First-principles data

Formula  Symmetry  Method  Remark  Result
Sc₂TeSe  P6₃/mmc, no. 194  PET-OMat-S (machine-learned potential)  -  volume of the conventional unit cell (8 atoms) 182.2 Å³
TiCd  P4/nmm  DFT-PBEsol  -  volume of the conventional unit cell (Z = 2) 72.91 Å³
Al₂CO  P4̄m2, no. 115  DFT-r2SCAN  -  volume of the conventional unit cell 44.26 Å³; number of atoms in the cell 4
Rb₄KH₅  R3̄m, no. 166  DFT-r2SCAN  -  volume of the conventional unit cell (hexagonal axes) 784.2 Å³; number of atoms in the cell 30
Ca₂ScPt₇P₃  I4̄m2, no. 119  DFT-PBEsol  -  volume of the conventional unit cell 435.0 Å³; number of formula units Z 2
AuCuIn₄  P4/mmm, no. 123  OFR2  -  volume of the conventional unit cell (6 atoms) 131.1 Å³; volume per atom 21.85 Å³
CsKAg2F6  I422  DFT (LDA)  doubtful  volume of the conventional unit cell (20 atoms) 314.3 Å³
Pb3Sn2O7  Cmcm  MACE-MPA-0 (machine-learned potential)  -  volume of the conventional unit cell 726.0 Å³; number of formula units Z 4; volume per atom 15.12 Å³
In₂SbP  I4̄2d, no. 122  DFT-r2SCAN  -  volume of the conventional unit cell 481.3 Å³; number of formula units Z 4
RhAsTe  Pca2₁, no. 29  DFT-r2SCAN  -  volume of the conventional unit cell 239.4 Å³; number of formula units Z 4
Be2C  Fm-3m  DFT-r2SCAN  -  volume of the conventional unit cell 80.68 Å³; number of formula units Z 4
Mg(OH)F  Pnma, no. 62  DFT-r2SCAN  -  volume of the conventional unit cell 143.7 Å³; number of formula units Z 4; volume per atom 8.980 Å³
Cs₂InCl₅  P4/mmm, no. 123  DFT-r2SCAN  -  volume of the conventional unit cell 288.9 Å³; number of formula units Z 1; volume per atom 36.11 Å³
Ti15TeO32  Cm  DFT-r2SCAN  -  volume of the conventional unit cell (96 atoms) 1021 Å³
Gd5Rh11  P3m1  DFT-r2SCAN  -  volume of the conventional unit cell (48 atoms) 846.7 Å³
SmLaSb₂Te₂  P4mm, no. 99  DFT-PBEsol  -  volume of the conventional unit cell 175.2 Å³; number of formula units Z 1; volume per atom 29.21 Å³
Sr3Nb2O8  R-3m  DFT-r2SCAN  -  volume of the conventional unit cell (hexagonal axes, Z = 3) 613.1 Å³; volume per atom 15.72 Å³
Si₂CGe  Pmc2₁, no. 26  DFT-r2SCAN  -  volume of the conventional unit cell (Z = 2) 119.9 Å³; volume per atom 14.99 Å³
W₂NbS₅Te  P3m1, no. 156  r2SCAN+D3(BJ)  -  volume of the conventional unit cell 175.1 Å³; number of atoms in the cell 9
YbNi₂P₂  I4/mmm, no. 139  DFT-r2SCAN  -  volume of the conventional unit cell 137.1 Å³; number of formula units Z 2
Rb₂Al₂Se₃S  P1, no. 1  DFT-PBEsol  -  volume of the conventional unit cell 241.8 Å³; number of atoms in the cell 8
TiNi₄Al  F4̄3m, no. 216  DFT-r2SCAN  -  volume of the conventional unit cell (24 atoms) 286.7 Å³
Mn₂Ge₃O₈  C2/m, no. 12  r2SCAN+U+rVV10  -  volume of the conventional unit cell 276.4 Å³; number of atoms in the cell 26
CaHfNi₂  P4/mmm, no. 123  DFT-PBEsol  -  volume of the conventional unit cell 69.95 Å³; number of formula units Z 1